Calculations on the Mn 2p level in MAB phase Mn2AlB2 (reference: ferromagnetic MnP, in space group 62) with DFT (r2SCAN) yield a Fermi-referenced EB of 638.46 eV, a core-level shift of -0.24 eV, a ΔBE (initial-state contribution) of -0.48 eV and a final-state screening contribution to the chemical shift of 0.24 eV.
With hybrid DFT (HSE06), we obtain for MgCN2 (space group P6_3/mmc, No. 194) a computed minimum direct energy gap of 5.39 eV and a computed band gap in the presence of spin-orbit coupling of 4.96 eV.
Calculations on BaPdAu2 (space group R-3m, No. 166) with DFT (r2SCAN) yield an interband ε2 at 0.5 eV of 14, an interband ε2 at 0.75 eV of 8.0, an interband ε2 at 1 eV of 6.6, an interband ε2 at 1.25 eV of 8.7, an interband ε2 at 1.5 eV of 9.4 and an interband ε2 at 2 eV of 10.
Calculations on RuAu (space group P4/nmm, No. 129) with PET-OMat-S (machine-learned potential) (remark: without LO-TO splitting) yield an ω_max(Γ) of 250 cm-1.
With DFT-LDA, we obtain for the (001) γ-MnO2 surface (space group C2/m, No. 12) (slab thickness = 19.6 Å) (remark: not the ground state) a conduction band minimum below the vacuum level of 6.92 eV. Experimentally, MnO2 (β, P42/mnm) has a surface electron affinity of 5.29 eV (pyrolytic, n-type, high vacuum after heat treatment).
With r²SCAN with HSE06 band edges, we obtain for nitrogen incorporated on the oxygen sublattice in KNaNdTaO5 (space group P4/nmm, No. 129) (2c site at fractional coordinates (0.25, 0.25, 0.97), growth optimized for forming this defect) a defect formation energy at mid-gap of 1.53 eV.
Calculations on Dy2O2Te (space group I4/mmm, No. 139) with DFT (r2SCAN) yield an electron density-of-states effective mass of 4.0 m_e, an effective density of states at the conduction band edge at 300 K of 2e+20 per cm³, a gap to the next-higher conduction band of 1.45 eV, an effective hole mass of 0.46 m_e, a density of states effective mass of holes of 2.8 m_e and an effective density of states in the valence band at 300 K of 1.2e+20 per cm³.
Calculations on IrPtGe2 (space group P2_1/m, No. 11) with DFT (r2SCAN) yield an average interband dielectric loss factor ε″ over the 800–2500 nm band of 14.
With PET-OMat-S (machine-learned potential), we obtain for HfTiIr4Zn2 (space group I-4m2) (-0.8% biaxial strain in the (001) plane) an E(ε) − E(0) of 0.610 meV per atom and a mean in-plane stress σ∥ (positive = tensile) of -0.690 GPa.
Calculations on Ga3AlBAs5 (space group Cm, No. 8) with MACE-MPA-0 (machine-learned potential) yield a minimum optical phonon frequency ω_min at the Γ point (imaginary modes negative) of 70.54 cm-1.
With DFT (r2SCAN), we obtain for Zr4GaC2Bi (space group P-6m2) a volume-specific absorption cross-section σ_abs/V of a small sphere in H₂O (400–700 nm) of 17 μm²/μm³ and a volume-specific absorption cross-section σ_abs/V of a small sphere in H₂O (700–1350 nm) of 5.5 μm²/μm³.
With DFT (r2SCAN), we obtain for the (110) Ag2PdSnF8 surface (space group P-1, No. 2) (slab thickness = 11.2 Å) a conduction band minimum below the vacuum level of 5.53 eV.
Calculations on Sm3Mn4Sn4 (space group Immm) with DFT (r2SCAN) yield a stiffness coefficient c11 of 137 GPa, a stiffness coefficient c12 of 52.6 GPa, a stiffness coefficient c13 of 38.7 GPa, a stiffness coefficient c22 of 113 GPa, a stiffness coefficient c23 of 35.5 GPa and a stiffness coefficient c33 of 149 GPa.
With hybrid DFT (HSE06), we obtain for P on Si's site in amorphous SiO2 (remark: this method missed its lab check; a learned potential made the glass; HSE06 spreads holes too much in silica) a standard deviation of the site distribution of vertical levels for the 0 to +1 transition, referenced to the valence band top of 0.30 eV and a standard deviation of the site distribution of vertical levels for the -1 to 0 transition, referenced to the valence band top of 0.83 eV.
With r²SCAN+rVV10, we obtain for GaSBr (space group Pca2_1, No. 29) a mh* along c of 1.2 m_e, a hole mass along the a-axis of 3.4 m_e and a mh* (∥ b) of 10 m_e.
With DD-RSH-CAM, we obtain for O vacancy in KNa2O(OH) (space group I4mm) (site 2a at 0 0 0.36) (remark: further charges may be stable) a (+2/+1) double donor level above the valence band of 3.15 eV, a (+2/+1) double donor level below the conduction band of 2.99 eV, a (+1/0) donor level above the valence band of 4.20 eV and a donor ionization energy (+1/0) of 1.94 eV.
With G0W0+BSE, we obtain for CSe2 (space group R-3c, No. 167) (under 1 GPa) a binding energy of the first direct exciton of 1.427 eV and a n_BSE(589 nm) of 2.174.
With an independent-particle absorption spectrum (r²SCAN, shifted to HSE06's gap), we obtain for CsSb2F7 (space group C2/c, No. 15) (gap: HSE06, wavelength: 589, thickness: 500) a computed absorption onset relative to the band gap of 0.44 eV, a n(589 nm) of 1.64 and an optical anisotropy Δn (589 nm) of 0.072.
Calculations on CaLaCuTe2Se (space group Cmcm, No. 63) with r²SCAN+rVV10 yield a computed minimum vertical band gap in the presence of SOC of 1.16 eV.
With r²SCAN + SOC, we obtain for n-type conduction in Na3Ca2TaO6 (space group Fddd, No. 70) a (PF/τ)_max (300 K, abs(S) ≥ 100 μV/K) of 8.3 ×10¹⁰ W/(m K² s).
Calculations on Ta3GaSi (space group Cmmm, No. 65) with DFT (r2SCAN) yield an interband ε2 at 0.5 eV of 66, an interband ε2 at 0.75 eV of 43, an interband ε2 at 1 eV of 39, an interband ε2 at 1.25 eV of 30, an interband ε2 at 1.5 eV of 26 and an interband ε2 at 2 eV of 20.
With r²SCAN + SOC, we obtain for BaAg2TiSe3S (space group P1) (remark: The undoped crystal's own electrons and holes change the coefficient by 10 μV/K or more up to 10¹⁸ per cm³ at 900 K, and the second set's often at heavier doping and lower temperature too. Those values hang on the gap, and on giving electrons and holes the same relaxation time. r2SCAN usually makes a gap too narrow. HSE06 gives these bands a gap of 1.33 eV) an intrinsic electrical conductivity divided by the relaxation time at 600 K of 0.0050 ×10¹⁸ per Ω m s and an intrinsic electrical conductivity divided by the relaxation time at 900 K of 0.097 ×10¹⁸ per Ω m s.
With r²SCAN + SOC, we obtain for holes in the valence band of InNb3O9 (space group P2_1, No. 4) (remark: The holes are so heavy that they may hop rather than move in bands, which the calculation assumes) a maximum S²σ/τ at 300 K of 14 ×10¹⁰ W/(m K² s), a maximum S²σ/τ at 600 K of 19 ×10¹⁰ W/(m K² s) and a maximum S²σ/τ at 900 K of 19 ×10¹⁰ W/(m K² s).
Calculations on Ti2NbC (space group C2/m, No. 12) with DFT (r2SCAN) yield a percent a-axis strain at 1% volumetric strain of 0.30, a percent change in lattice parameter b per 1% change in volume of 0.28 and a Δc/c0 in percent at a ΔV/V0 of 1% of 0.41.
With r²SCAN+rVV10 shifted to the HSE06 gap, we obtain for CrAsS4 (space group C2/m, No. 12) a long-wavelength refractive index of 3.53, an ion-clamped dielectric constant of 12.5, a n(589 nm) of 3.21, a birefringence in the long-wavelength limit of 0.837, an optical anisotropy Δn (589 nm) of 0.675 and an optical absorption edge at 1 μm⁻¹ (direct transitions only) of 0.72 eV.
With r²SCAN, Reuss's bound at 300 K, we obtain for Co2MnO5(OH) (space group Pmn2_1, No. 31) a r2SCAN Reuss-averaged bulk modulus at 300 K of 211.6 GPa.
With r²SCAN with HSE06 band edges, we obtain for aluminum incorporated on the silicon sublattice in BaSnSi3O9 (space group P-6c2, No. 188) (remark: further charges may be stable) a 0–0 transition energy for electron capture starting from charge state 0 of 3.86 eV, a reorganization energy for electron capture by the q = 0 defect of 1.34 eV, a mean phonon energy ħω for electron capture at q = 0 of 63 meV, a lower bound on the Huang–Rhys factor S for electron capture in charge state 0 of 21.2, a classical energy barrier to non-radiative electron capture by the defect in charge state 0 of 1.18 eV and an emission peak energy for radiative electron capture in charge state 0 of 2.52 eV.
Calculations on Ag6InF12 (space group R-3, No. 148) with r²SCAN + SOC yield an orbital moment of Ag for c-axis magnetisation of 0.076 μ_B and an orbital moment μL of Ag for spins parallel to the a axis of 0.083 μ_B.
Calculations on BiSiSe3 (space group R-3, No. 148) (calculated at 600 K) with r²SCAN+rVV10 yield a median mean free path Λ of thermal energy carriers of 27 nm, a median vg of heat-carrying phonons of 1.8 km s⁻¹ and a median τ of heat-carrying phonons of 15 ps.
With DFT (r2SCAN), we obtain for Na3MnSb2Se6 (space group C2/m) a main component Vzz of the EFG tensor at Mn of 0.30 ×10²¹ V/m², a η of the EFG at Mn of 0.77, a magnitude of e²qQ/h at the Mn site of 2.39 MHz, a Mn NQR frequency ν_NQR (highest line) of 0.657 MHz, a main component Vzz of the EFG tensor at Sb of 0.63 ×10²¹ V/m² and a η of the EFG at Sb of 0.25.
Calculations on fluorine incorporated on the sulfur sublattice in Cu2GaAlSe2S2 (space group C2, No. 5) with r²SCAN with HSE06 band edges yield a (+1/-1) transition level above the valence band of 1.26 eV and a (+1/-1) transition level below the conduction band of 0.91 eV.
Calculations on a cadmium-on-sulfur antisite in Mg5CdS6 (space group C2/m, No. 12) (Wyckoff 4i, x = 0.24, y = 0, z = 0.76, growth conditions giving the defect its lowest formation energy) with r²SCAN with HSE06 band edges (remark: further charges may be stable) yield a defect formation energy at mid-gap of 2.59 eV.